Simulation summary

## DySCl [P21/c]
r2SCAN meta-GGA results
remark: 4f levels left out
energy above hull: 0.0 meV/atom
density: 5.19 g/cm³

## BiMgIn₂O₆ (bismuth magnesium indium oxide) [#146]
r2SCAN meta-GGA results
energy above hull: 82 meV/atom
cohesive energy: 4.36 eV/atom
density: 7.24 g/cm³
formation energy with spin-orbit coupling: -1.723 eV/atom

## C17H17ClN2O [P-1]
r2SCAN+rVV10 results
energy above hull: 184 meV/atom
cohesive energy: 4.97 eV/atom
density: 1.39 g/cm³

## NaCr₂MoF₈ (sodium chromium molybdenum fluoride) [#12]
r2SCAN+U results
energy above hull: 87 meV/atom
density: 3.84 g/cm³

## Rb4AgNp3O12 [Im-3m]
r2SCAN meta-GGA results
energy above hull: 0.0 meV/atom
cohesive energy: 5.20 eV/atom
density: 6.91 g/cm³
formation energy with spin-orbit coupling: -2.585 eV/atom

## C₂₀H₃₀Li₂N₂O₁₂ [#2]
r2SCAN+rVV10 results
energy above hull: 109 meV/atom
cohesive energy: 4.70 eV/atom
density: 1.44 g/cm³

## SrBi₂Ta₂O₉ (strontium bismuth tantalum oxide) [#41]
r2SCAN meta-GGA results
energy above hull: 5 meV/atom
cohesive energy: 6.01 eV/atom
density: 8.61 g/cm³
formation energy with spin-orbit coupling: -2.528 eV/atom
experiment: SrBi2Ta2O9 (Cmc21): density = 8.801 g/cm³ (from XRD lattice parameters)

## K₂MoO₂(P₂O₇) [#15]
r2SCAN meta-GGA results
energy above hull: 0.0 meV/atom
cohesive energy: 5.21 eV/atom
density: 2.99 g/cm³

## Sr₃SbBO₃ [#194]
r2SCAN meta-GGA results
energy above hull: 0.0 meV/atom
cohesive energy: 5.42 eV/atom
density: 4.35 g/cm³
formation energy with spin-orbit coupling: -2.586 eV/atom

## Sr₂Ti₁₃O₂₂ (strontium titanium oxide) [#5]
r2SCAN+U results
energy above hull: 5 meV/atom
density: 4.55 g/cm³

## KCd₂GaO₄ (potassium cadmium gallium oxide) [#121]
r2SCAN meta-GGA results
energy above hull: 56 meV/atom
cohesive energy: 3.74 eV/atom
density: 5.56 g/cm³

## wadeite-type K₂HfSi₃O₉
r2SCAN meta-GGA results
energy above hull: 0.0 meV/atom
cohesive energy: 6.26 eV/atom
density: 3.82 g/cm³
formation energy with spin-orbit coupling: -3.081 eV/atom

## Rb3HgMn2Cl9 [P-3m1]
r2SCAN+U+rVV10 results
energy above hull: 16 meV/atom
density: 3.69 g/cm³
formation energy with spin-orbit coupling: -1.739 eV/atom

## CaBi₂O₄ (calcium bismuth oxide) [#8]
r2SCAN meta-GGA results
energy above hull: 112 meV/atom
cohesive energy: 4.34 eV/atom
density: 7.22 g/cm³
formation energy with spin-orbit coupling: -1.640 eV/atom

## MgPuBr₆ (magnesium plutonium bromide) [#162]
r2SCAN+rVV10 results
energy above hull: 48 meV/atom
cohesive energy: 3.38 eV/atom
density: 4.76 g/cm³
formation energy with spin-orbit coupling: -1.596 eV/atom

## ErPaN2Se [I4mm]
r2SCAN meta-GGA results
remark: 4f levels left out
energy above hull: 0.0 meV/atom
density: 9.28 g/cm³

## Li3Sm2DyS6 [C2/m]
r2SCAN meta-GGA results
remark: 4f levels left out
energy above hull: 1 meV/atom
density: 4.43 g/cm³

## Cd₃(BO₃)(PO₄) [#33]
r2SCAN meta-GGA results
energy above hull: 0.0 meV/atom
cohesive energy: 4.72 eV/atom
density: 5.45 g/cm³

## BaCaFeF7 [P2/c]
r2SCAN+U results
energy above hull: 3 meV/atom
density: 4.31 g/cm³

## K₂AgPu₂S₆ (potassium silver plutonium sulfide) [#12]
r2SCAN+rVV10 results
energy above hull: 115 meV/atom
cohesive energy: 4.20 eV/atom
density: 4.80 g/cm³
formation energy with spin-orbit coupling: -1.398 eV/atom

## Ag(AsF₆)F [#74]
r2SCAN meta-GGA results
energy above hull: 0.0 meV/atom
cohesive energy: 3.29 eV/atom
density: 3.80 g/cm³

## Cu3SeAt [Cm]
r2SCAN+rVV10 results
energy above hull: 37 meV/atom
density: 7.60 g/cm³
formation energy with spin-orbit coupling: -0.028 eV/atom

## HfO2 [P21212]
r2SCAN meta-GGA results
energy above hull: 81 meV/atom
cohesive energy: 7.74 eV/atom
density: 10.72 g/cm³
formation energy with spin-orbit coupling: -3.716 eV/atom
experiment: HfO2 (phase not stated): cohesive energy = 7.98 eV per atom (atomization enthalpy at 298 K, from measured heats, thermochemical cycle), density = 10.108 g/cm³ (X-ray diffraction), formation enthalpy = -1140 kJ/mol (293 K)

## LuBiSe3 [R3m]
r2SCAN+rVV10 results
energy above hull: 37 meV/atom
cohesive energy: 4.28 eV/atom
density: 7.45 g/cm³
formation energy with spin-orbit coupling: -1.179 eV/atom